DFT results

| formula | space group | functional | volume per atom [A^3/atom] |
|---|---|---|---|
| MgZrIn | Amm2 | r²SCAN | 21.8 |